compound; symmetry; system; theory; remark; result
tetragonal CuSrSF; P4/nmm; -; r²SCAN; -; "conduction-band Fröhlich electron–phonon coupling constant 1.49; electron polaron binding energy E_p 54 meV; polaron effective mass m*_p (electron) 0.47 mₑ; α_h 3.71; polaron binding energy for holes 143 meV; average LO phonon energy 36 meV"
hexagonal Cu4NiY; P-6m2; Cu 2p core level, reference: copper, in space group 225; r²SCAN; -; "BE relative to E_F 932.92 eV; core-level shift (CLS) 0.22 eV; initial-state contribution to the core-level shift 0.39 eV; final-state contribution to the core-level shift -0.18 eV"
cubic InP; F-43m; Be_In–Be_In center; HSE06; -; "complex binding energy (E_F at midgap, positive = bound) -0.39 eV; complex binding energy (E_F at the CBM, positive = bound) -0.39 eV"
tetragonal Sn3ZnLa12; P4/mmm; -; r²SCAN; -; K_0 41 GPa
hexagonal VCsI3(10-10) surface; P63/mmc; 6.9 Å film; PBEsol; not the ground state; surface EA 2.58 eV
monoclinic CuPbF4; C2/m; -; optPBE-vdW; doubtful: it includes the strain energy of another functional's geometry; E_f -2.09 eV/atom
tetragonal Pd6TiSr; P4/mmm; -; r²SCAN; -; density of states at the Fermi energy 0.43 per eV per atom
Ba2Y2O4IBr; P4mm; on the lattice of Sr2Y2O4IBr; HSE06; -; calculated electronic band gap 3.97 eV
RbKS; Pnma; interstitial K; HSE06; -; "(+/0) donor level above the valence band 3.33 eV; (+/0) donor level below the conduction band 0.07 eV"
monoclinic CaP4; P21/c; -; r²SCAN shifted to the HSE06 gap; -; "refractive index extrapolated to infinite wavelength 2.80; ε_inf 7.82; optical constant n at 589 nm 3.23; Δn(λ → ∞) 0.271; birefringence at a wavelength of 589 nm 0.520; threshold energy for direct absorption of 1 per micrometer 1.81 eV"
CaV2O6; C2/m; -; r²SCAN shifted to the HSE06 gap; -; "threshold energy for direct absorption of 1 per micrometer 4.24 eV; calculated excess of the optical onset over the energy gap 0.12 eV; threshold energy for direct absorption of 10 per micrometer 4.36 eV; optical absorption coefficient for vertical transitions at a wavelength of 589 nm 0.00 per μm; ideal PCE at 0.5 μm absorber thickness (direct transitions only) 0.0 %"
tetragonal Yb4As2O; I4/mmm; -; vdW-DF2; -; cell volume per atom 23.7 Å³ per atom
ZrTiSnS6; P3m1; -2% uniaxial strain along [11-20]; rVV10; -; calculated minimum direct energy gap 0.484 eV
trigonal In9AgNi5; P31m; -; MACE-MPA-0 (machine-learned potential); -; "elastic stiffness constant C44 37.30 GPa; Poisson's ratio (Voigt–Reuss–Hill average) 0.305; longitudinal wave speed c_L in a polycrystal 3.997 km s⁻¹; transverse sound velocity v_t of the polycrystalline aggregate 2.118 km s⁻¹; elastic-constant Debye temperature T_D 263.9 K"
monoclinic SnFeZnF6; C2; -; r²SCAN+U; -; Weiss constant θ -1.0 K
SnGe2SiO8; P2/m; -; MACE-MPA-0 (machine-learned potential); -; lowest optical phonon frequency at Γ (imaginary shown as negative) 143.2 cm⁻¹
trigonal Ta3Fe7O18; P312; -; r²SCAN; -; "energy gain of the lowest magnetic state found (collinear or noncollinear) over the trial's own order 10.0 meV per magnetic atom; noncollinear stabilization energy with the crystal structure held fixed 13.6 meV per magnetic atom; angle between the nearest non-collinear spins 133 deg; noncollinear stabilization energy relative to the most stable collinear configuration 10.0 meV per magnetic atom; energy gain of noncoplanar order over the lowest coplanar or collinear state 0.0 meV per magnetic atom; ΔE = E(FM) − E(lowest order, noncollinear included) 346 meV per magnetic atom"
tetragonal NbTiAlO6; P42nm; -; r²SCAN; has imaginary modes; "largest imaginary phonon frequency -94 cm⁻¹; frequency of the highest phonon mode 844 cm⁻¹"
Ir(111)/GaN(11−20) interface; -; -; r²SCAN+rVV10; this method failed its lab check; "reversible work per unit area to separate the interface into two free surfaces 2.31 J/m²; W_adh (upper limit 2 × metal surface energy) 2.31 J/m²; Young contact angle θ_Y 102 deg"
rhombohedral SnBi6O12; R-3; -; HSE06; -; maximum absolute local magnetic moment on O (atomic-sphere integration) 0.17 μB
monoclinic RuCo2Sc8; C2/m; -; r²SCAN; -; "average Bader volume of Sc 13.6 Å^3; average Bader volume of Co 32.2 Å^3; average Bader volume of Ru 40.6 Å^3"
Ba2OsBiO6; R-3; -; PBEsol; "not the ground state; doubtful: the gap is so narrow that the bands may be inverted"; electron effective mass m* 0.48 mₑ
orthorhombic Mn3SiO4F2; Pnma; at 300 K; r²SCAN+U; -; "lattice contribution to the thermal conductivity 3.1 W/(m K); κ_L (isotopically pure) 3.2 W/(m K); polycrystalline lattice thermal conductivity (100 nm grain size) 2.5 W/(m K); lattice thermal diffusivity 1.2 mm²/s; isochoric heat capacity per unit volume 2.65 MJ/(m³ K); specific-heat-weighted anharmonic phonon linewidth in percent of frequency 3.1"
orthorhombic La4GeTe3; Cmmm; point defect Se_Te (site 2 of 2), 1 in 12; r²SCAN; -; "cell parameter a 9.146 Å; b-axis lattice constant 12.87 Å; lattice constant c 4.523 Å; average nearest-neighbor distance at the 6-coordinate dopant site 3.117 Å; change in cell volume per atom -1.121 %"
tetragonal Ru5Sc2SiB2; P4/mbm; -; r²SCAN; -; "wavelength of the dip in reflectivity 520 nm; reflectivity at the bottom of the spectral dip 38 %"
SmAuSb2; P4/nmm; -; r²SCAN+rVV10; -; density of states at the Fermi energy 0.30 per eV per atom
Lu2Bi4O9; C2; on the lattice of La2Bi4O9; r²SCAN; -; "avg. NN distance r_NN 2.188 Å; ⟨d_NN⟩ (Lu site, 8-fold coordination) 2.435 Å"
a-Si0.85Al0.1Mg0.05O1.9; -; -; r²SCAN; a learned potential made the glass; energy of formation (E_form) -2.920 eV/atom
tetragonal Co4TiGe3; I4/mmm; -; PBEsol; -; "elastic stiffness constant C13 163.6 GPa; elastic stiffness constant C33 219.7 GPa; elastic stiffness constant C44 42.53 GPa; maximum site-projected spin moment 0.695 μB; Poisson's ratio (Voigt–Reuss–Hill average) 0.422; longitudinal wave speed c_L in a polycrystal 5.054 km s⁻¹"
orthorhombic IrRh2MnO8; Cmmm; -; HSE06; -; calculated single-spin-channel band gap 1.81 eV
Hf6CoPt2; Amm2; -; r²SCAN; -; "N_5d(E_F) of Hf in states/(eV·Hf atom) 0.91; N_3d(E_F) of Co in states/(eV·Co atom) 0.44; N_5d(E_F) of Pt in states/(eV·Pt atom) 0.21"
tetragonal La2SrSb2Se3; P4/nmm; -; r²SCAN+rVV10; -; E_f -1.89 eV/atom